{"formula": "Sr-Au-Zn compound SrAu2Zn9", "sg": "No. 141", "xc": "DFT-r2SCAN", "electronic density of states N(E_F) with SO coupling [per eV per atom]": 0.30}
{"formula": "Sr2Zn4AlSi3", "sg": "P-4m2", "xc": "DFT-r2SCAN", "nearest-neighbour bond length d(Zn–Si) [Å]": 2.46, "nearest-neighbour bond length d(Zn–Al) [Å]": 2.59, "nearest-neighbour bond length d(Sr–Si) [Å]": 3.22}
{"formula": "Ca2IrCuN2", "sg": "Pmmm", "xc": "DFT-HSE06", "bulk modulus B_0 [GPa]": 112}
{"formula": "Ca3Cu2Au9", "sg": "Immm", "xc": "DFT-r2SCAN", "ε′(633 nm)": -6.7, "optical dielectric constant (imaginary part, 633 nm)": 11}
{"formula": "Ba6Ge5N2", "sg": "No. 59", "case": "(010) facet, Ge-terminated, with Ba beneath", "xc": "DFT-r2SCAN", "surface energy σ [J m-2]": 0.69}
{"formula": "bismuth copper oxide BiCuO2", "sg": "No. 12", "case": "(010) facet, BiCuO2-terminated, with BiCuO2 beneath", "xc": "DFT-r2SCAN", "energy of filled surface states above the top of the valence band [eV]": 0.29, "direction-averaged surface stress (tensile positive) [N/m]": 0.7}
{"formula": "AuF", "sg": "P21/m", "xc": "r2SCAN+SOC", "remark": "The undoped crystal's own electrons and holes change the coefficient by 10 μV/K or more up to 10²⁰ per cm³ at 300 K, up to 10²⁰ at 600 K and up to 10²⁰ at 900 K, and the second set's often at heavier doping and lower temperature too. Those values hang on the overlap, and on giving electrons and holes the same relaxation time. r2SCAN can close a real gap. HSE06 gives these bands a gap of 0.23 eV", "intrinsic Seebeck coefficient at room temperature with DOS scattering [μV K⁻¹]": 97, "intrinsic Seebeck coefficient at 600 K with DOS scattering [μV K⁻¹]": 85, "intrinsic Seebeck coefficient at 900 K with DOS scattering [μV K⁻¹]": 75}
{"formula": "β-K2Te2", "sg": "P63/mmc", "case": "holes", "xc": "HSE06+SOC", "S at carrier concentration 1e+18 cm⁻³ and T = 600 K [μV K⁻¹]": 535, "S at carrier concentration 1e+19 cm⁻³ and T = 600 K [μV K⁻¹]": 339, "S at carrier concentration 1e+20 cm⁻³ and T = 600 K [μV K⁻¹]": 159}
{"formula": "apatite-type FGdNaO12P3Sr3", "xc": "DFT-r2SCAN", "average second-order on-site IFC of Na atoms [N/m]": 43, "average second-order on-site IFC of Sr atoms [N/m]": 124, "average second-order on-site IFC of Gd atoms [N/m]": 211, "average second-order on-site IFC of P atoms [N/m]": 1027, "average second-order on-site IFC of O atoms [N/m]": 325, "average second-order on-site IFC of F atoms [N/m]": 76}
{"formula": "Pd-Cu-Au compound PdCu2Au9", "sg": "No. 123", "xc": "DFT-r2SCAN", "ħω_p [eV]": 7.24, "RMS Fermi velocity [×10⁵ m/s]": 10.5, "ρ_0 × λ [×10⁻¹⁶ Ω m²]": 10.7, "smallest principal plasma frequency [eV]": 7.17, "maximum plasma energy ħω_p [eV]": 7.36, "figure of merit ρλ along the optimal transport axis [×10⁻¹⁶ Ω m²]": 10.6}
{"formula": "As3NSn2Zn2", "sg": "No. 5", "xc": "r2SCAN+rVV10", "crystal density [g cm⁻³]": 5.88, "energy above the convex hull of competing phases [meV/atom]": 87, "E_coh per atom [eV atom⁻¹]": 3.17, "density of states at the Fermi level [per eV per atom]": 0.00}
{"formula": "TlTi2Cl6", "sg": "C2/m", "xc": "DFT-HSE06", "largest sphere-integrated Ti moment magnitude [μ_B]": 1.18}
{"formula": "1T-vanadium(IV) selenide", "sg": "No. 164", "case": "-1.6% biaxial strain in the (0001) plane", "xc": "r2SCAN+D3(BJ)", "lowest optical phonon frequency at Γ (imaginary shown as negative) [cm^-1]": 135.7}
{"formula": "Sc-Cu-Pb compound ScCuPb", "sg": "No. 186", "xc": "DFT-PBEsol", "remark": "without LO-TO splitting", "ω_max(Γ) [cm^-1]": 236}
{"formula": "VRuAu", "sg": "P4/nmm", "xc": "DFT-r2SCAN", "bulk modulus B_0 [GPa]": 196}
{"formula": "CrFSe2Si", "sg": "No. 123", "xc": "DFT-r2SCAN", "F 2p electron count per atom (filled states)": 5.4, "occupied F 2p band center relative to the Fermi level [eV]": -8.15}